Calculated properties

With r2SCAN+rVV10 with HSE06 band edges, we obtain for Te vacancy in ScSbTe3 (Pnma) (site 4c at 0.29 0.25 0.21, in the growth that favours it most) (remark: further charges may be stable) an E_form at the VBM (q = +2) of 1.13 eV, an E_form at the VBM (q = +1) of 1.49 eV, an E_form at the VBM (q = 0) of 1.52 eV, an E_form at the VBM (q = -1) of 2.06 eV and an E_form at the VBM (q = -2) of 2.88 eV.
With r2SCAN with HSE06 band edges, we obtain for a Sn-for-In substitution in AlInN2 (I-42d) (in equilibrium with the phases into which the crystal would decompose) an E_form at the VBM (q = +1) of -1.75 eV and an E_form at the VBM (q = 0) of 0.76 eV.
Calculations on a native Zn interstitial in ZnMgO2 (Pmc21) (in the growth that favours it most) with r2SCAN with HSE06 band edges (remark: further charges may be stable) yield an E_form at the VBM (q = +2) of -2.47 eV and an E_form at the VBM (q = 0) of 4.59 eV.
Calculations on the Ti interstitial in cubic CdTe (in the growth that favours it most) with r2SCAN+rVV10 with HSE06 band edges (remark: further charges may be stable) yield an E_form at the VBM (q = +2) of 0.05 eV and an E_form at the VBM (q = +1) of 1.02 eV.
With r2SCAN with HSE06 band edges, we obtain for a native Zn interstitial in RhZnF5 (C2/c) (in the growth that favours it most) (remark: further charges may be stable) an E_form at the VBM (q = +2) of -1.74 eV.
With r2SCAN+rVV10 with HSE06 band edges, we obtain for a Cl-for-O substitution in C9H5CrNO4 (P21/c) (site 4e at 0.45 0.62 0.05, in equilibrium with the phases into which the crystal would decompose) an E_form at the VBM (q = +1) of 1.55 eV, an E_form at the VBM (q = 0) of 2.32 eV and an E_form at the VBM (q = -1) of 4.47 eV.
Calculations on the H interstitial in scheelite-type VYO4 (in the growth that favours it most) with r2SCAN with HSE06 band edges yield an E_form at the VBM (q = +1) of -1.76 eV, an E_form at the VBM (q = 0) of 1.35 eV and an E_form at the VBM (q = -1) of 6.26 eV.
Calculations on a vacant Mg site in Mg2SeS (P3m1) (site 1a at 0 0 0, in the growth that favours it most) with r2SCAN with HSE06 band edges yield an E_form at the VBM (q = +2) of 1.59 eV, an E_form at the VBM (q = -1) of 3.79 eV and an E_form at the VBM (q = -2) of 5.93 eV.